Computed values

* Ba1 Fe3 O6 in Cmcm, no. 63: r2SCAN+rVV10 (remark: the magnetic order is undecided) total magnetic moment per formula unit 4.0 μB
* F7 Lu1 Sn1 in P21/c, no. 14: DFT-r2SCAN total magnetic moment per formula unit 0.00 μB
* Mn1 N2 Si1 in Pna21, no. 33: DFT-PBE total magnetic moment per formula unit 0.00 μB
* Ba4 Fe1 O30 Ta10 in Imm2, no. 44: r2SCAN+U total magnetic moment per formula unit 4.00 μB
* Ni2IrO5 in Cc: r2SCAN+U total magnetic moment per formula unit 1.00 μB
* stannite-type Cu2FeGeSe4: DFT-r2SCAN total magnetic moment per formula unit 0.00 μB
* Fe3 Ge2 Mg3 Sn1 in Pmmn, no. 59: DFT-r2SCAN (remark: the magnetic order is undecided) total magnetic moment per formula unit 7.69 μB
* Sc2Hf2HO in P-4m2: DFT-PBE total magnetic moment per formula unit 0.00 μB
* Br3 O1 Pa1 in C2/m, no. 12: r2SCAN+rVV10 total magnetic moment per formula unit 0.00 μB
* Ga2 Hf1 Zn1 in I4/mmm, no. 139: DFT-PBEsol total magnetic moment per formula unit 0.00 μB
* Cu1 Ge2 Mn1 Th1 in P4/nmm, no. 129: DFT-r2SCAN total magnetic moment per formula unit 0.00 μB
* Co2 Pd1 Pt1 in P4/mmm, no. 123: DFT-r2SCAN total magnetic moment per formula unit 4.99 μB
* CoNiH2 in P4/mmm: DFT-r2SCAN (remark: other calculations of this phase find no net moment) total magnetic moment per formula unit 1.64 μB
* Be2 Ru1 Sc2 in P4/mbm, no. 127: DFT (LDA) total magnetic moment per formula unit 0.00 μB
* Ag2 F8 Rh1 in C2/m, no. 12: DFT-HSE06 (remark: other calculations of this phase find no net moment) total magnetic moment per formula unit 3.00 μB
* Ca1 Cr1 O1 Te2 in C2/m, no. 12: DFT-r2SCAN total magnetic moment per formula unit 0.00 μB